Calculated properties

triclinic KNaBa4Ir2O12 (P-1) by r2SCAN -> max. atomic moment 0.73 μ_B, magnetisation μ0M 0.00 T, energy advantage of parallel spin alignment over the best alternative arrangement -11 meV per magnetic atom
(011)-oriented orthorhombic Y2CoAl surface (Pnma) by PET-MAD -> E_ads(CH4, molecular) (MLIP energies and geometries) -0.18 eV
wurtzite GaN, Br_{i} migration, q = +1 by HSE06 (remark: In r2SCAN a form with the displaced host atom further from the guest, or the host further rearranged, lies up to 0.2 eV below the lowest compact form; this method missed its lab check) -> activation energy for migration in the (0 0 1) plane 1.29 eV
tetragonal BiAl2S4 (P4/nnc), at 300 K by r2SCAN -> frequency at 50% cumulative lattice thermal conductivity for 100 nm grains 82 1/cm, frequency at 90% cumulative lattice thermal conductivity for 100 nm grains 265 1/cm
tetragonal Ti3Zn (I4/mmm) by r2SCAN -> partial DOS of Ti 3d states at EF per eV and Ti atom 0.97, partial DOS of Zn 3d states at EF per eV and Zn atom 0.017
orthorhombic Fe2CoSi (Immm) by r2SCAN -> DOS at the Fermi level 0.42 per eV per atom
Zr3BiTe (P21/m) by r2SCAN+rVV10 -> single-crystal elastic constant C44 47.1 GPa, single-crystal elastic constant C55 33.4 GPa, single-crystal elastic constant C66 72.6 GPa, single-crystal elastic constant C15 19.2 GPa, single-crystal elastic constant C25 4.3 GPa, single-crystal elastic constant C35 16.5 GPa
orthorhombic AgScZr2 (Pmm2) by r2SCAN -> density of states within about 0.2 eV of the Fermi energy 1.197 states/eV per atom, average vF 2.276 10⁵ m/s, direction-averaged ωp 3.530 eV, orientation-averaged ρλ product 12.49 10⁻¹⁶ Ω m²
rhombohedral ScWN3 (R3c), Mn_{Sc} center by r2SCAN with HSE06 band edges -> no. of unpaired e⁻ (charge +5) 1, no. of unpaired e⁻ (charge +4) 0.00, no. of unpaired e⁻ (charge +1) 3, no. of unpaired e⁻ (charge -1) 5
monoclinic TlUBr5 (C2/c) by r2SCAN+U -> energy separation to the next valence band of the same spin 0.00 eV
orthorhombic BaCu10MnSb4S13 (Fmm2) by r2SCAN -> atomic volume 20.3 Å³ per atom
tetragonal ScPt2Ga (I4/mmm) by HSE12s -> calculated energy band gap 0.00 eV